Calculated properties

C11H15N3OS (P-1, No. 2) | r2SCAN+rVV10 | closest H–N contact distance: 1.05 Å | closest C–H contact distance: 1.09 Å | closest C–N contact distance: 1.16 Å | closest C–O contact distance: 1.24 Å | d_NN(C–C): 1.39 Å | closest C–S contact distance: 1.74 Å